{"formula": "tetragonal Rh5AuGa4", "sg": "P4/mmm, tetragonal", "xc": "DFT (r2SCAN)", "Rh 4d electron count per atom (filled states)": 8.4, "normalized first moment of the occupied Rh 4d projected density of states about EF [eV]": -2.73, "Au 5d electron count per atom (filled states)": 9.7, "normalized first moment of the occupied Au 5d projected density of states about EF [eV]": -4.00, "Ga 4s electron count per atom (filled states)": 1.0, "normalized first moment of the occupied Ga 4s projected density of states about EF [eV]": -7.95}
{"formula": "orthorhombic lanthanum tantalum oxynitride (LaTaON2)", "sg": "Pmc2_1, orthorhombic", "xc": "DFT (r2SCAN)", "rms atomic displacement of lanthanum per Cartesian direction at 0 K [Å]": 0.035, "rms atomic displacement of tantalum per Cartesian direction at 0 K [Å]": 0.027, "rms atomic displacement of oxygen per Cartesian direction at 0 K [Å]": 0.055, "rms atomic displacement of nitrogen per Cartesian direction at 0 K [Å]": 0.059}
{"formula": "L12 ScPt3", "case": "neutral Sc vacancy defect, Sc-rich", "xc": "DFT (r2SCAN)", "ΔEf without atomic relaxation [eV]": 5.57, "total magnetic moment change ΔM [μB]": 0.0}
{"formula": "trigonal ZrVS3Se", "sg": "P3m1, trigonal", "xc": "r2SCAN+rVV10", "enthalpy of formation [eV per atom]": -1.38}